Cs2NpO4 (I4/mmm): calculated and measured properties

Formation energy
- calculated, r²SCAN: -2.701 eV/atom
- calculated, r²SCAN+U: -2.649 eV/atom
- calculated, r²SCAN+rVV10: -2.748 eV/atom
- experiment: -1788.1 kJ/mol, or -2.6475 eV/atom (formation enthalpy, 298.15 K)